Simulation summary

La3Au2N (space group C2/c) was studied in r2SCAN, where its electronic density of states at the Fermi level N(EF) equals 0.58 per eV per atom. Within r2SCAN, AcOs2Si2 (space group I4/mmm, #139) is found to have an electronic density of states at the Fermi level N(EF) of 0.33 per eV per atom. YAu2Si2 (space group I4/mmm, #139) was studied in r2SCAN, where its electronic density of states at the Fermi level N(EF) equals 0.23 per eV per atom. Within r2SCAN+rVV10, BiSb (space group Imm2) is found to have an electronic density of states at the Fermi level N(EF) of 0.029 per eV per atom. Within r2SCAN, Ir2Zn3 (space group C2/m, #12) is found to have an electronic density of states at the Fermi level N(EF) of 0.42 per eV per atom. Within r2SCAN, BaNiIn2 (space group Cmcm, #63) is found to have an electronic density of states at the Fermi level N(EF) of 0.53 per eV per atom. Within r2SCAN, Ca2Ag9In (space group R-3m, #166) is found to have an electronic density of states at the Fermi level N(EF) of 0.31 per eV per atom. NdIrSi3 (space group I4mm) was studied in r2SCAN, where its electronic density of states at the Fermi level N(EF) equals 0.27 per eV per atom.